Computed values

With rev-vdW-DF2, we obtain for TiMoSe2Te2 [C2/m] a unit cell volume (Z = 4) of 566.1 Å³ and a volume per atom of 23.59 Å³.

With LDA, we obtain for Ba2CPNI2 [Cm] a volume of the conventional unit cell of 444.1 Å³ and a number of atoms in the cell of 14.